First-principles data

Experimentally, CdSe (wurtzite, P63mc) has a heat capacity of 48.8 J/(mol K) (298 K). Experimentally, CdSe (α, P63mc) has a standard entropy of 84.1 J/(mol K) (298.15 K, second-law evaluation of vapour pressures, Knudsen torsion effusion). With PBEsol, we obtain for zincblende cadmium selenide (CdSe) a Gruneisen gamma at 300 K of 0.401, a molar heat capacity at constant pressure and 300 K of 48.18 J/(mol K) and an entropy at 298.15 K of 86.26 J/(mol K).